We ran r2SCAN with spin–orbit coupling on electrons in LiLa4AuO8 [Cmmm] and found that its maximum power factor per unit relaxation time (PF/τ) at room temperature is 9.3 ×10¹⁰ W/(m K² s), its maximum power factor per unit relaxation time (PF/τ) at 600 K is 17 ×10¹⁰ W/(m K² s) and its maximum power factor per unit relaxation time (PF/τ) at 900 K is 24 ×10¹⁰ W/(m K² s).

When hole carriers in SrCa$_3$O$_4$ (strontium calcium oxide) [Pm$\bar{3}$m] is calculated with HSE06 with spin–orbit coupling, the maximum power factor per unit relaxation time (PF/τ) at room temperature is 31 ×10¹⁰ W/(m K² s), the maximum power factor per unit relaxation time (PF/τ) at 600 K is 80 ×10¹⁰ W/(m K² s) and the maximum power factor per unit relaxation time (PF/τ) at 900 K is 110 ×10¹⁰ W/(m K² s).

We ran r2SCAN with spin–orbit coupling on conduction electrons in Ba$_2$SrWO$_6$ (barium strontium tungsten oxide) [R$\bar{3}$] and found that its maximum power factor per unit relaxation time (PF/τ) at room temperature is 14 ×10¹⁰ W/(m K² s), its maximum power factor per unit relaxation time (PF/τ) at 600 K is 34 ×10¹⁰ W/(m K² s) and its maximum power factor per unit relaxation time (PF/τ) at 900 K is 47 ×10¹⁰ W/(m K² s).

When conduction electrons in Si [Ia$\bar{3}$] is calculated with r2SCAN with spin–orbit coupling (remark: The undoped crystal's own electrons and holes change the coefficient by 10 μV/K or more up to 10²⁰ per cm³ at 300 K, up to 10²⁰ at 600 K and up to 10²⁰ at 900 K, and the second set's often at heavier doping and lower temperature too. Those values hang on the overlap, and on giving electrons and holes the same relaxation time. r2SCAN can close a real gap. HSE06 gives these bands no gap), the maximum power factor per unit relaxation time (PF/τ) at room temperature is 33 ×10¹⁰ W/(m K² s), the maximum power factor per unit relaxation time (PF/τ) at 600 K is 75 ×10¹⁰ W/(m K² s) and the maximum power factor per unit relaxation time (PF/τ) at 900 K is 100 ×10¹⁰ W/(m K² s).